a Ta3Sn/BeTe (001) Schottky contact was studied in r²SCAN with HSE06 band edges (remark: this method failed its lab check), where its φ_Bn equals 1.88 eV and its φ_Bp equals 0.53 eV.
Within r²SCAN+U+rVV10, AlCl2FeO2 in Pmm2 is found to have a hole effective mass along [100] of 0.48 m_0 and a hole mass parallel to the c-axis of 16 m_0.
ZnCO3·5H2O in P21/c was studied in r²SCAN+rVV10, where its enthalpy of formation equals -1.20 eV per atom.
Within PET-OMat-S (machine-learned potential), Co2NiPt in Pmmm is found to have an average volume per atom of 12.2 Å³/atom.
The (110) surface of AlBa2BiO6 in Fm-3m was studied in r²SCAN+rVV10, where its γ_surf equals 1.32 J m⁻².
Within r2SCAN, CuGaSe3Zn in Cm is found to have a specific heat c_v at 298 K of 0.325 J/(g K).
Within r2SCAN, H2V in I4/mmm is found to have a density of electronic states at ε_F of 0.41 per eV per atom.
Within r²SCAN+U, Ni15O24Ti4 in P-3m1 is found to have an enthalpy of formation of -1.79 eV per atom.
Within r2SCAN, Ce3PuO8 in R-3m is found to have a Pu-site μ_spin magnitude (incl. SOC) of 3.44 Bohr magnetons.
KSCN in Pbcm was studied in r2SCAN, where its hole eff. mass (b direction) equals 1.0 m_0, its hole effective mass along [100] equals 1.3 m_0 and its hole mass parallel to the c-axis equals 28 m_0.
Al_Si in Se3SiSn in P21/c was studied in HSE06 (remark: further charges may be stable), where its (0/-) acceptor level above the valence band equals 0.16 eV and its (0/-) acceptor level below the conduction band equals 2.05 eV.
Within r²SCAN+rVV10 with HSE06 band edges, a film of hexagonal Ru (0001) on orthorhombic BaBr2 (001) (remark: this method failed a lab check: a barrier's change between two metals on one substrate) is found to have a φ_Bn of 1.89 eV and a φ_Bp of 3.31 eV.